Calculated properties

compound & space group & functional & result \\
\hline
intermetallic Ir2Al5 & Cccm & DFT-r2SCAN & E above hull 58 meV/atom; E_coh per atom 5.36 eV/atom; N(EF) 0.22 per eV per atom; band value of the electronic specific heat coefficient 3.71 mJ/(mol K²); ρ 8.25 g/cm3; ΔHf (incl. SOC) -0.744 eV/atom \\
gold tin telluride AuSnTe3 & P-1 & r2SCAN+rVV10 & E above hull 74 meV/atom; E_coh per atom 3.04 eV/atom; N(EF) 0.19 per eV per atom; band value of the electronic specific heat coefficient 2.25 mJ/(mol K²); ρ 7.17 g/cm3; ΔHf (incl. SOC) -0.078 eV/atom \\
intermetallic BaPd3Sn2 & P6mm & DFT-r2SCAN & E above hull 42 meV/atom; E_coh per atom 4.13 eV/atom; N(EF) 0.40 per eV per atom; band value of the electronic specific heat coefficient 5.70 mJ/(mol K²); ρ 8.51 g/cm3; ΔHf (incl. SOC) -0.652 eV/atom \\
vanadium silicide V5Si & Cmmm & DFT-r2SCAN & E above hull 69 meV/atom; E_coh per atom 4.95 eV/atom; N(EF) 0.79 per eV per atom; band value of the electronic specific heat coefficient 11.10 mJ/(mol K²); ρ 6.00 g/cm3 \\